Calculated properties

[optB88-vdW] tetragonal intermetallic CrMn2Ni (space group P4/mmm, tetragonal), (110) surface, film thickness 6.1 Å (remark: doubtful): magnetic moment = 1.0 Bohr magnetons per atom
[r2SCAN] trigonal niobium beryllium carbide NbBe2C2 (space group P-3m1, trigonal): magnetic moment = 0.0 Bohr magnetons per atom